Computed values

r2SCAN+rVV10 predicts that SnO (space group Pmn21, orthorhombic) has an rms vibrational amplitude of Sn in the a direction at 298 K of 0.100 Å, an rms displacement u_rms of Sn along [010] at T = 298 K of 0.117 Å, a u_rms,∥c(Sn, 298 K) of 0.131 Å, an rms vibrational amplitude of O in the a direction at 298 K of 0.105 Å, an rms displacement u_rms of O along [010] at T = 298 K of 0.133 Å and a u_rms,∥c(O, 298 K) of 0.132 Å. r2SCAN+rVV10 and r2SCAN gives Cd2TeS (space group P3m1, trigonal) a largest thickness-shear coupling k² of 3.1 %, a thin-film piezo coefficient e31f (max.) of 0.30 C/m2 and a largest piezoelectric energy harvesting (PEH) figure of merit of 0.99 GPa. r2SCAN+rVV10 predicts that amorphous Ge37Te50Se13 (remark: a learned potential made the glass) has a vibrational specific heat (harmonic, T = 500 K) of 0.244 J/g·K and a vibrational specific heat (harmonic, T = 600 K) of 0.245 J/g·K. r2SCAN predicts that a neutral vacancy on the Ga sublattice (site 3 of 4) in InGa4NAs4 (space group Cm, monoclinic) (supercell size: 30 atoms, reference: pure elements) has a formation enthalpy of 3.56 eV. r2SCAN gives CoPS (space group Pbca, orthorhombic) a heat of formation of -0.61 eV/atom. r2SCAN+U+rVV10 predicts that RbZnVCl6 (space group C2, monoclinic) has a heat of formation of -1.62 eV/atom. r2SCAN gives CmSiBO5 (space group P31, trigonal) a ⟨V_Bader⟩(Cm) of 16.7 Å³, a Bader volume averaged over Si sites of 2.8 Å³, a Bader volume averaged over B sites of 1.1 Å³ and a Bader volume averaged over O sites of 13.6 Å³. r2SCAN gives Y2FeAlC (space group P4/mmm) an average interband ε₂ between 800 and 2500 nm of 19. LDA predicts that Sn2SiC (space group P3m1) (+2% uniaxial strain along [0001]) has a lowest zone-center optical phonon frequency (negative if imaginary) of 64.78 cm-1. r2SCAN predicts that MgIn2GeN4 (space group I-42m, tetragonal) (remark: signs depend on the cell's orientation) has an EO coefficient r63 of -1.20 pm/V and an EO coefficient r41 of -0.78 pm/V. r2SCAN gives Sc4RhIn3 (space group P4/mmm) a Vzz at the Rh nucleus of 2.92 ×10²¹ V/m² and a rhodium electric field gradient (EFG) asymmetry parameter of 0.00. r2SCAN predicts that MgCr4S8 (space group R-3m, rhombohedral) has a minimum Cr–S interatomic distance of 2.39 Å and a minimum Mg–S interatomic distance of 2.53 Å. r2SCAN gives triclinic Mg2B2O5 a phonon free energy at 50 K of 106 meV atom⁻¹, a phonon free energy at 100 K of 105 meV atom⁻¹, a phonon free energy at 200 K of 101 meV atom⁻¹, a phonon free energy at 298 K of 91 meV atom⁻¹, a phonon free energy at 600 K of 31 meV atom⁻¹ and a phonon free energy at 1000 K of -98 meV atom⁻¹. PBEsol predicts that Mg2Zn2STe3 (space group Pmm2, orthorhombic) (ε_[100] = +2%, uniaxial) (remark: doubtful) has a mean electronic dielectric constant ε∞ of 6.885 and an orientationally averaged refractive index in the long-wavelength limit of 2.624. r2SCAN with HSE06 band edges gives Pt2Si on CdSe(0001) (remark: this method failed a lab check: a barrier's change between two contacts on one III–V crystal; this method failed a lab check: a barrier's change between two nitrides or other such compounds on Si or Ge) a Schottky barrier height for electrons of 0.11 eV and a Schottky barrier height for holes of 1.31 eV. PET-MAD, anharmonic (SCPH), at 300 K, on a structure that the potential relaxed and DFT didn't gives YBi3O6 (space group R-3, rhombohedral) (temperature: 300) a SCPH atomic volume at 300 K using a machine learning interatomic potential of 17.38 Å^3/atom.